With r2SCAN+U, we obtain for Ru4Mn3CeO12 (Im-3, cubic) a cell volume (Z = 2) of 430.8 Å³.

With r²SCAN, we obtain for SrFeAl9 (P63/mmc) a unit-cell volume of 394.0 Å³ and a number of formula units Z of 2.

Calculations on zinc-blende SiGe (F-43m) with GGA-PBE yield a unit cell volume of 176.0 Å³ and a number of formula units Z of 4.

Calculations on In3Rh2Ru (P4/mmm, tetragonal) with GGA-PBEsol yield a volume of the conventional unit cell of 97.18 Å³ and a number of atoms in the cell of 6.

With WC, we obtain for CsGeO6I (P312) a volume of the conventional unit cell (9 atoms) of 155.6 Å³.

With optB88-vdW, we obtain for Al2GeS (I-42d, tetragonal) a volume of the conventional unit cell of 359.8 Å³ and a number of formula units Z of 4.

Calculations on ZrCaN2 (R-3m, rhombohedral) with WC yield a unit cell volume (hexagonal axes) of 157.2 Å³ and a number of atoms in the cell of 12.

With r²SCAN, we obtain for ZnYCsSe3 (Cmcm, orthorhombic) a unit cell volume (Z = 4) of 733.1 Å³.

Calculations on boron monophosphide (BP) (P63/mmc, hexagonal) with optB88-vdW yield a unit cell volume (4 atoms) of 65.00 Å³.

With r2SCAN+rVV10, we obtain for PtTe (P-3m1) a cell volume V (Z = 2) of 103.1 Å³.

With LDA, we obtain for lutetium digermanate (Lu2Ge2O7) (C2/m, monoclinic) a volume of the unit cell (Z = 2) of 288.4 Å³.

With GGA-PBEsol, we obtain for InCr2VB4 (Pmmm, orthorhombic) a conventional cell volume of 75.75 Å³ and a number of formula units Z of 1.

With PET-OMat-S (machine-learned potential), we obtain for BaLiAs (P63/mmc, hexagonal) a unit cell volume of 166.0 Å³ and a number of atoms in the cell of 6.

With GGA-PBEsol, we obtain for CaCuP (P63/mmc) a unit cell volume (6 atoms) of 107.0 Å³.

Calculations on CsGeF3 (R3m, rhombohedral) with r²SCAN yield a unit-cell volume (hexagonal axes) of 319.6 Å³, a number of atoms in the cell of 15 and a volume per atom of 21.31 Å³.

With WC, we obtain for In2LiAgSe4 (I-4, tetragonal) a conventional cell volume (16 atoms) of 425.6 Å³.

With r²SCAN, we obtain for MgBa4Si2N6 (Fddd, orthorhombic) a volume of the unit cell of 1830 Å³ and a number of formula units Z of 8.

With GGA-PBEsol, we obtain for Sn2ZnMgAs4 (Fmm2, orthorhombic) a volume of the conventional unit cell of 839.6 Å³, a number of atoms in the cell of 32 and a volume per atom of 26.24 Å³.

Calculations on B8 beryllium telluride with OFR2 yield a volume of the conventional unit cell of 76.27 Å³, a number of atoms in the cell of 4 and a volume per atom of 19.07 Å³.

With GGA-PBEsol, we obtain for NpAsTe (P4/nmm, tetragonal) a volume of the unit cell (6 atoms) of 143.0 Å³ and a volume per atom of 23.83 Å³.

With SG4, we obtain for Nb2TaSb3 (Imm2, orthorhombic) a volume of the unit cell (Z = 4) of 494.1 Å³.

With PBE+D3(BJ), we obtain for AlB3As4 (Imm2, orthorhombic) a cell volume V (Z = 2) of 305.0 Å³ and a volume per atom of 19.07 Å³.

Calculations on 1T-iron dichloride (P-3m1, trigonal) with r2SCAN+rVV10 yield a volume of the unit cell (3 atoms) of 61.31 Å³.

Calculations on β-Si3N4 (P63/m) with PET-MAD-S 1.6+D3(BJ) (machine-learned potential) yield a unit-cell volume of 144.4 Å³ and a number of formula units Z of 2.